Computed values

3R-molybdenum sulfide selenide, temp. 300 K by r2SCAN+rVV10 -> phonon thermal conductivity 47 W/m·K, lattice thermal conductivity κ<sub>l</sub> in the absence of isotopic disorder 53 W/m·K, κ<sub>lat</sub> (grain size 100 nm) 19 W/m·K, lattice heat diffusivity 25 mm²/s, C<sub>V</sub>/V 1.89 MJ/(m³ K), C<sub>v</sub>-weighted anharmonic phonon linewidth as % of frequency 0.24
BaNd2ZnO5 in I4/mcm by r2SCAN shifted to the HSE06 gap -> refractive index for 589 nm light polarised normal to the c axis 2.08, n (E ∥ c, λ = 589 nm) 2.06
KCe2S6 in Immm by r2SCAN+rVV10 -> volume magnetization μ<sub>0M</sub> 0.052 T, degree of spin polarisation at the Fermi energy 100 %
C11H12Cl2 in P-1 by r2SCAN+rVV10 -> bulk modulus B<sub>0</sub> 11 GPa
Al1 Pt1 Ta1 in F-43m, No. 216 by r²SCAN -> E above hull 26 meV/atom, cohesive energy per atom 6.52 eV per atom, mass density 12.18 g/cc, SOC-corrected formation energy -0.798 eV per atom
B6 Fe1 Sc2 in Pbam, No. 55 by r²SCAN -> magnetic moment 0.0 μB/atom
Be1 Hg1 Se4 Si1 in I-4, No. 82 by GGA-PBEsol -> single-crystal elastic constant C13 37.15 GPa, single-crystal elastic constant C33 66.66 GPa, single-crystal elastic constant C44 34.47 GPa, isotropic Poisson ratio (VRH) 0.268, longitudinal sound velocity v<sub>l</sub> (polycrystalline) 3.694 km/s, shear sound speed (polycrystalline) 2.080 km/s
F6 Ga1 Mo1 in R-3, No. 148 by r2SCAN+U -> magnitude of the Mo quadrupole coupling constant 0.380 MHz, maximum molybdenum nuclear quadrupole resonance (NQR) frequency 0.114 MHz, principal EFG component V<sub>zz</sub> at the F site 12.8 ×10²¹ V/m², quadrupole asymmetry parameter for fluorine 0.29
hafnium diselenide in R-3m, No. 166 by r2SCAN+D3(BJ) -> E<sub>form</sub> -1.6 eV per atom
Ag1 Ga12 La4 in Im-3m, No. 229 by r²SCAN -> bare intraband plasma frequency ħω_p 4.02 eV, position of the lowest plasmon resonance 13.28 eV, plasmonic quality factor −ε<sub>1</sub>/ε<sub>2</sub> at 633 nm 0.28, solar absorptance of an opaque sample 31 %, light transmittance τ<sub>v</sub> of a 10 nm layer 15 %, average imaginary part of the interband relative permittivity (800–2500 nm) 58
Co3Se4 in C2/m by HSE -> largest eigenvalue of the hole effective mass tensor 0.73 m_0, hole DOS mass m<sub>dh</sub> 0.43 m_0, N<sub>V</sub> (300 K) 7.2e+18 cm^-3
GaGeTe(0001)/Mg<sub>3</sub>BN<sub>3</sub>(10-10) interface by r2SCAN+rVV10 -> interface separation energy 0.369 J/m^2, smallest cross-interface atomic separation 2.76 Å, interface dipole 0.448 eV
ordered AgPbBr<sub>0.5</sub>Cl<sub>2.5</sub> in Cm, No. 8 by HSEsol -> shear sound speed (polycrystalline) 0.941 km/s, elastic Debye temperature θ<sub>D</sub> 99.71 K
Co2 Ga1 Ni2 in R-3m, No. 166 by r²SCAN (remark: metallic, and in good metals electrons carry most of the heat) -> bulk modulus divided by modulus of rigidity 2.82, speed of sound (longitudinal) 5.55 km/s, S-wave velocity V<sub>S</sub> 2.73 km/s, mean sound velocity v<sub>m</sub> 3.06 km/s, Θ<sub>D</sub> 406 K, minimum lattice thermal conductivity 1.2 W/m·K
tetragonal zirconium oxysulfide, hole transport by r2SCAN+SOC -> S at carrier concentration 1e+18 cm⁻³ and T = 300 K 453 μV K⁻¹, S at carrier concentration 1e+19 cm⁻³ and T = 300 K 264 μV K⁻¹, S at carrier concentration 1e+20 cm⁻³ and T = 300 K 125 μV K⁻¹, S at carrier concentration 1e+21 cm⁻³ and T = 300 K 34 μV K⁻¹
PtSe2 on TiNBr by r2SCAN+rVV10 -> E<sub>b</sub> 11.98 meV Å⁻², vdW gap width 3.484 Å, interface dipole 0.062 eV
F7 In3 Si1 in Cm, No. 8, n-type carriers by r2SCAN+SOC -> peak thermoelectric power factor per relaxation time at room temperature 6.6 ×10¹⁰ W/(m K² s), peak thermoelectric power factor per relaxation time at 600 K 16 ×10¹⁰ W/(m K² s), peak thermoelectric power factor per relaxation time at 900 K 28 ×10¹⁰ W/(m K² s)
C2 Si1 Zr1 in P3m1, No. 156, external pressure of 10 GPa by GGA-PBEsol -> lowest optical phonon frequency at Γ (imaginary shown as negative) 161.8 cm^-1
K3 N11 P6 in P4<sub>1</sub>32, No. 213, N-site vacancy, 12d site (0.12, 0.2, 0.45) by r2SCAN with HSE06 band edges (remark: further charges may be stable) -> (+1/0) charge transition level above the VBM 3.03 eV, (+1/0) charge transition level below the CBM 2.36 eV, (0/-1) charge transition level above the VBM 3.48 eV, (0/-1) charge transition level below the CBM 1.92 eV, (-1/-2) charge transition level above the VBM 4.38 eV, (-1/-2) charge transition level below the CBM 1.02 eV
Ge6 Ru7 Sc4 in Im-3m, No. 229 by r²SCAN -> Δ<sub>SC</sub> 0.025 meV, London penetration depth λ<sub>L</sub> 100 nm, ξ 1400 nm, electronic heat capacity coefficient renormalised by electron-phonon coupling 29 mJ/(K² mol of formula units), density of states at the Fermi level for both spins 0.54 per eV per atom, ω<sub>p</sub> 2.2 eV
Mg1 Ni6 Si4 in P-6m2, No. 187 by r²SCAN -> stiffness matrix element C<sub>11</sub> 251 GPa, stiffness matrix element C<sub>12</sub> 151 GPa, stiffness matrix element C<sub>13</sub> 143 GPa, stiffness matrix element C<sub>33</sub> 245 GPa, stiffness matrix element C<sub>44</sub> 63.7 GPa
As1 Bi1 Se1 in C2/m, No. 12, (0 1 0) surface, As1 Bi1 Se1 termination above As1 Bi1 Se1 by r2SCAN+rVV10 -> outward shift δz of outer Bi atoms with respect to mid-slab -0.08 Å, outward shift δz of outer As atoms with respect to mid-slab -0.37 Å, outward shift δz of outer Se atoms with respect to mid-slab 0.01 Å
skippenite (Bi<sub>2</sub>TeSe<sub>2</sub>) in R-3m, No. 166 by r2SCAN+rVV10 -> centroid of the occupied Te 5p PDOS (E<sub>VBM</sub> = 0) -2.05 eV, 4p-projected electron count per Se site in the occupied bands 4.4, centroid of the occupied Se 4p PDOS (E<sub>VBM</sub> = 0) -2.33 eV
Zr4MnZn3 in P4/mmm by r²SCAN -> ε″ (interband, 3 eV) 16, ε″ (interband, 5 eV) 7.3